DFT results

Formula & Space group & Case & Method & Result & measured \\
\hline
Nb7B4C4 & #71 & - & r2SCAN & theoretical band gap 0.00 eV & - \\
Mg2BiI (magnesium bismuth iodide) & #122 & - & r2SCAN+rVV10 & bulk modulus 25 GPa & - \\
ScRhSb & F-43m & - & r2SCAN & electron phonon coupling lambda 0.48; three lowest branches share of lambda 34 %; superconducting temperature 0.96 K; superconducting temperature anisotropic 1.0 K; superconducting temperature by McMillan's formula 1.1 K; superconducting temperature by Allen and Dynes formula 1.1 K & - \\
Ba2OSe & I-42d & - & r2SCAN+rVV10 & energy above hull 123 meV/atom; cohesive energy 4.99 eV/atom; density 5.19 g/cm³ & - \\
Al2SeSCl2 & #8 & - & r2SCAN+rVV10 shifted to the HSE06 gap & onset of direct absorption at 1 per μm 4.81 eV; theoretical onset above band gap 0.28 eV; onset of direct absorption at 10 per μm 5.68 eV; direct absorption at 589 nm 0.00 per μm; efficiency of an ideal solar cell 0.5 μm thick by direct absorption 0.0 % & - \\
thortveitite-type Sc2Ge2O7 & C2/m & - & PBEsol & lowest optical phonon at the zone centre (negative if imaginary) -57.83 cm⁻¹; mean electronic relative permittivity 3.888; long-wavelength refractive index (mean over directions) 1.972 & refractive index 1.847 \\
In2Se5S & #1 & - & HSE06+D3(BJ) & theoretical band gap 1.38 eV & - \\
Ba4AuIn2 & I4/mmm & - & r2SCAN & energy of formation -0.52 eV/atom & - \\
zinc-blende InP & #216 & pair made of a Cd atom occupying an In lattice site and P on the In site & HSE06 & binding energy (positive if they attract) (Fermi level at the valence band's top) 0.63 eV; binding energy (positive if they attract) (Fermi level at mid-gap) 0.63 eV; binding energy (positive if they attract) (Fermi level at the conduction band's bottom) 0.17 eV; binding energy (positive if they attract) (between neutral defects) 1.48 eV & - \\
Li2Sr3GeTe2 & #164 & - & r2SCAN+rVV10 & energy of formation -1.23 eV/atom & - \\
Na3Sr(CO3)(PO4) & P21 & - & r2SCAN & energy above hull 10 meV/atom; cohesive energy 5.16 eV/atom; density 3.14 g/cm³ & density 3.05 g/cm³ (crawfordite, natural sample, about 0.81 Sr per formula) \\
Hg4Zn3Se2Te5 & #160 & +2.4% biaxial strain in the (11-20) plane, other dimensions held & r2SCAN & mean distance to the nearest neighbour 2.696 Å; shortest distance from Te to its first shell of neighbours 2.683 Å; longest distance from Te to its first shell of neighbours 2.885 Å & - \\